DFT results

ZrTiMn4 (F-43m), double counting: fixed, bands: pbesol, kelvin: 600; PBEsol+DMFT at 600 K with a fixed double counting; smaller of the magnetic-ion shares of the valence and conduction band edge states in DMFT, taken as 0 when no gap exists or a wide band sets it: 0.00 %; electronic heat capacity coefficient by DMFT: 47.4 mJ/(mol K²)
eta-Mo3Co3C; PBEsol+DMFT at 600 K with a fixed double counting; smaller of the magnetic-ion shares of the valence and conduction band edge states in DMFT, taken as 0 when no gap exists or a wide band sets it: 0.00 %; electronic heat capacity coefficient by DMFT: 41.23 mJ/(mol K²)
TiTa4 (R-3m); PBEsol+DMFT at 600 K with a fixed double counting; smaller of the magnetic-ion shares of the valence and conduction band edge states in DMFT, taken as 0 when no gap exists or a wide band sets it: 0.00 %; electronic heat capacity coefficient by DMFT: 19.30 mJ/(mol K²)
Sc4CoGe8 (Pmm2); PBEsol+DMFT at 600 K with a fixed double counting; smaller of the magnetic-ion shares of the valence and conduction band edge states in DMFT, taken as 0 when no gap exists or a wide band sets it: 0.00 %; electronic heat capacity coefficient by DMFT: 13.9 mJ/(mol K²)
V3ZnN (Cmcm), double counting: fixed, bands: pbesol, kelvin: 600; PBEsol+DMFT at 600 K with a fixed double counting; smaller of the magnetic-ion shares of the valence and conduction band edge states in DMFT, taken as 0 when no gap exists or a wide band sets it: 0.00 %; electronic heat capacity coefficient by DMFT: 10.5 mJ/(mol K²)
HfFeSb (Pnma); PBEsol+DMFT at 600 K with a fixed double counting; smaller of the magnetic-ion shares of the valence and conduction band edge states in DMFT, taken as 0 when no gap exists or a wide band sets it: 0.00 %; electronic heat capacity coefficient by DMFT: 18.6 mJ/(mol K²)
Hf3Co2Si3 (Cmcm); PBEsol+DMFT at 600 K with a fixed double counting; smaller of the magnetic-ion shares of the valence and conduction band edge states in DMFT, taken as 0 when no gap exists or a wide band sets it: 0.00 %; electronic heat capacity coefficient by DMFT: 22.4 mJ/(mol K²)
Ti5Si2C3 (R-3m); PBEsol+DMFT at 600 K with a fixed double counting; smaller of the magnetic-ion shares of the valence and conduction band edge states in DMFT, taken as 0 when no gap exists or a wide band sets it: 0.00 %; electronic heat capacity coefficient by DMFT: 7 mJ/(mol K²)
YFe4Si2 (Pnnm); PBEsol+DMFT at 600 K with a fixed double counting; smaller of the magnetic-ion shares of the valence and conduction band edge states in DMFT, taken as 0 when no gap exists or a wide band sets it: 0.00 %; electronic heat capacity coefficient by DMFT: 121.1 mJ/(mol K²)
KTiTe2 (Cm), double counting: fixed, bands: pbesol, kelvin: 600; PBEsol+DMFT at 600 K with a fixed double counting; smaller of the magnetic-ion shares of the valence and conduction band edge states in DMFT, taken as 0 when no gap exists or a wide band sets it: 0.00 %; electronic heat capacity coefficient by DMFT: 30.4 mJ/(mol K²)
Cu6InO8 (Fm-3m); PBEsol+DMFT at 600 K; smaller of the magnetic-ion shares of the valence and conduction band edge states in DMFT, taken as 0 when no gap exists or a wide band sets it: 0.00 %; electronic heat capacity coefficient by DMFT: 129.8 mJ/(mol K²)
D019 Ti3In (P6_3/mmc); PBEsol+DMFT at 600 K with a fixed double counting; smaller of the magnetic-ion shares of the valence and conduction band edge states in DMFT, taken as 0 when no gap exists or a wide band sets it: 0.00 %; electronic heat capacity coefficient by DMFT: 11.48 mJ/(mol K²)
Ni2Ti3N3 (I4/mmm), double counting: fixed, bands: r2scan, kelvin: 600; r2SCAN+DMFT at 600 K with a fixed double counting; smaller of the magnetic-ion shares of the valence and conduction band edge states in DMFT, taken as 0 when no gap exists or a wide band sets it: 0.00 %; electronic heat capacity coefficient by DMFT: 20.0 mJ/(mol K²)
CoAlSi (Pnma); PBEsol+DMFT at 600 K with a fixed double counting; smaller of the magnetic-ion shares of the valence and conduction band edge states in DMFT, taken as 0 when no gap exists or a wide band sets it: 0.00 %; electronic heat capacity coefficient by DMFT: 4.92 mJ/(mol K²)
Ti6Bi2P (P-62m); r2SCAN+DMFT at 600 K with a fixed double counting; smaller of the magnetic-ion shares of the valence and conduction band edge states in DMFT, taken as 0 when no gap exists or a wide band sets it: 0.00 %; electronic heat capacity coefficient by DMFT: 21.69 mJ/(mol K²)
NiTiTe2 (P-3m1), double counting: fixed, bands: pbesol, kelvin: 600; PBEsol+DMFT at 600 K with a fixed double counting; smaller of the magnetic-ion shares of the valence and conduction band edge states in DMFT, taken as 0 when no gap exists or a wide band sets it: 0.00 %; electronic heat capacity coefficient by DMFT: 5.6 mJ/(mol K²)
YCoIn2 (P2/m), double counting: fixed, bands: r2scan, kelvin: 600; r2SCAN+DMFT at 600 K with a fixed double counting; smaller of the magnetic-ion shares of the valence and conduction band edge states in DMFT, taken as 0 when no gap exists or a wide band sets it: 0.00 %; electronic heat capacity coefficient by DMFT: 21.2 mJ/(mol K²)
NdCoGe (P4/nmm), double counting: fixed, bands: pbesol, kelvin: 600; PBEsol+DMFT at 600 K with a fixed double counting (remark: 4f levels left out); smaller of the magnetic-ion shares of the valence and conduction band edge states in DMFT, taken as 0 when no gap exists or a wide band sets it: 0.00 %; electronic heat capacity coefficient by DMFT: 18.9 mJ/(mol K²)
Hf2CoIn (Fm-3m), double counting: fixed, bands: pbesol, kelvin: 600; PBEsol+DMFT at 600 K with a fixed double counting; smaller of the magnetic-ion shares of the valence and conduction band edge states in DMFT, taken as 0 when no gap exists or a wide band sets it: 0.00 %; electronic heat capacity coefficient by DMFT: 29.00 mJ/(mol K²)
trigonal V6C5; PBEsol+DMFT at 600 K with a fixed double counting; smaller of the magnetic-ion shares of the valence and conduction band edge states in DMFT, taken as 0 when no gap exists or a wide band sets it: 0.00 %; electronic heat capacity coefficient by DMFT: 14.7 mJ/(mol K²)
BaCo2Ge2 (I4/mmm); r2SCAN+DMFT at 600 K with a fixed double counting; smaller of the magnetic-ion shares of the valence and conduction band edge states in DMFT, taken as 0 when no gap exists or a wide band sets it: 0.00 %; electronic heat capacity coefficient by DMFT: 10.05 mJ/(mol K²)
YMnFeB2 (I-4m2), double counting: fixed, bands: pbesol, kelvin: 600; PBEsol+DMFT at 600 K with a fixed double counting; smaller of the magnetic-ion shares of the valence and conduction band edge states in DMFT, taken as 0 when no gap exists or a wide band sets it: 0.00 %; electronic heat capacity coefficient by DMFT: 39.0 mJ/(mol K²)
BaNi2Ga5 (Immm); PBEsol+DMFT at 600 K with a fixed double counting; smaller of the magnetic-ion shares of the valence and conduction band edge states in DMFT, taken as 0 when no gap exists or a wide band sets it: 0.00 %; electronic heat capacity coefficient by DMFT: 6.32 mJ/(mol K²)
La12Co6Cu (Im-3); PBEsol+DMFT at 600 K with a fixed double counting; smaller of the magnetic-ion shares of the valence and conduction band edge states in DMFT, taken as 0 when no gap exists or a wide band sets it: 0.00 %; electronic heat capacity coefficient by DMFT: 64.2 mJ/(mol K²)
Dy4NiTl (F-43m); PBEsol+DMFT at 600 K with a fixed double counting (remark: 4f levels left out); smaller of the magnetic-ion shares of the valence and conduction band edge states in DMFT, taken as 0 when no gap exists or a wide band sets it: 0.00 %; electronic heat capacity coefficient by DMFT: 15.48 mJ/(mol K²)
NdTiGe (P4/nmm), double counting: fixed, bands: pbesol, kelvin: 600; PBEsol+DMFT at 600 K with a fixed double counting (remark: 4f levels left out); smaller of the magnetic-ion shares of the valence and conduction band edge states in DMFT, taken as 0 when no gap exists or a wide band sets it: 0.00 %; electronic heat capacity coefficient by DMFT: 13.32 mJ/(mol K²)
ScFe2Si2 (I4/mmm); PBEsol+DMFT at 600 K with a fixed double counting; smaller of the magnetic-ion shares of the valence and conduction band edge states in DMFT, taken as 0 when no gap exists or a wide band sets it: 0.00 %; electronic heat capacity coefficient by DMFT: 61.0 mJ/(mol K²)
Ti2Cr4Si5 (Ibam); r2SCAN+DMFT at 600 K with a fixed double counting; smaller of the magnetic-ion shares of the valence and conduction band edge states in DMFT, taken as 0 when no gap exists or a wide band sets it: 0.00 %; electronic heat capacity coefficient by DMFT: 18.3 mJ/(mol K²)
Y4Co3Cu (Pmm2); r2SCAN+DMFT at 600 K with a fixed double counting; smaller of the magnetic-ion shares of the valence and conduction band edge states in DMFT, taken as 0 when no gap exists or a wide band sets it: 0.00 %; electronic heat capacity coefficient by DMFT: 29.6 mJ/(mol K²)
NiPt (Pmma), double counting: fixed, bands: r2scan, kelvin: 600; r2SCAN+DMFT at 600 K with a fixed double counting; smaller of the magnetic-ion shares of the valence and conduction band edge states in DMFT, taken as 0 when no gap exists or a wide band sets it: 0.00 %; electronic heat capacity coefficient by DMFT: 14.8 mJ/(mol K²) [measured: Pt0.5Ni0.5 (alloy, disordered fcc, Fm-3m): Sommerfeld coefficient 12.81 mJ/(mol K²) (polycrystal, disordered, low-temperature specific heat)]
NiS2 (Pnnm), double counting: fixed, bands: r2scan, kelvin: 600; r2SCAN+DMFT at 600 K with a fixed double counting; smaller of the magnetic-ion shares of the valence and conduction band edge states in DMFT, taken as 0 when no gap exists or a wide band sets it: 0.00 %; electronic heat capacity coefficient by DMFT: 11.1 mJ/(mol K²)
Y3Ni2Zn9 (Immm); r2SCAN+DMFT at 600 K with a fixed double counting; smaller of the magnetic-ion shares of the valence and conduction band edge states in DMFT, taken as 0 when no gap exists or a wide band sets it: 0.00 %; electronic heat capacity coefficient by DMFT: 22.8 mJ/(mol K²)